Calculated properties

Q: What does r2SCAN meta-GGA give for SrZnGaGe2 [I-4m2, No. 119]?
A: The conventional cell volume (Z = 2) is 212.4 Å³.

Q: What does r²SCAN+U give for La3Mo2O10 [P1, No. 1]?
A: The cell volume (15 atoms) is 215.4 Å³.

Task: estimate the HISS result for In4PAs2Sb [P-4m2, No. 115].
Answer: cell volume 229.5 Å³ and number of formula units Z 1

Q: What does r2SCAN meta-GGA give for RbLaZrO4 [P-421m]?
A: The cell volume (Z = 4) is 465.9 Å³.

Q: What does rVV10 give for TiMoSe4 [Cm, No. 8]?
A: The conventional cell volume is 260.6 Å³ and the number of formula units Z is 2.

Q: What does rev-vdW-DF2 give for HfMoTe2S2 [P-3m1, No. 164]?
A: The cell volume V (12 atoms) is 285.8 Å³.

Task: estimate the GGA-PBEsol result for TiTaMo4 [F-43m, No. 216].
Answer: unit cell volume 396.6 Å³ and number of atoms in the cell 24

Q: What does r²SCAN+rVV10 give for Sc5N7 [P4/mmm]?
A: The unit cell volume is 147.5 Å³ and the number of formula units Z is 1.

Task: estimate the HSE06 hybrid DFT result for NbRu3 [P63/mmc, No. 194].
Answer: cell volume 114.1 Å³ and number of formula units Z 2

Task: estimate the GGA-PBEsol result for ordered Ba0.5Sr0.5O [R-3m, No. 166].
Answer: cell volume V (hexagonal axes) 307.4 Å³ and number of atoms in the cell 12

Q: What does r2SCAN meta-GGA give for C15 LaPt2?
A: The unit cell volume is 478.8 Å³ and the number of atoms in the cell is 24.

Q: What does r²SCANh give for SrI2 [Fm-3m, No. 225]?
A: The cell volume V is 518.6 Å³, the number of formula units Z is 4 and the volume per atom is 43.22 Å³.